AsCuHfSi (P4/nmm) was studied in r²SCAN, where its states at the Fermi level per eV per atom of its element (Hf 5d) equals 0.26, its states at the Fermi level per eV per atom of its element (Cu 3d) equals 0.037, its states at the Fermi level per eV per atom of its element (Si 3p) equals 0.14, its states at the Fermi level per eV per atom of its element (As 4s) equals 0.004 and its states at the Fermi level per eV per atom of its element (As 4p) equals 0.095.
Within r²SCAN, Ba2Zn2Si (C2/m) is found to have a magnetic moment of 0.03 μB per atom.
SrCaCrNbO6 (Pc) was studied in r²SCAN+U, where its volume equals 11.9 Å³ per atom.
Within r²SCAN, Al2Fe9Nb (P4/mmm) is found to have a nearest neighbours (Fe–Al) of 2.54 Å, a nearest neighbours (Fe–Fe) of 2.54 Å and a nearest neighbours (Nb–Fe) of 2.54 Å.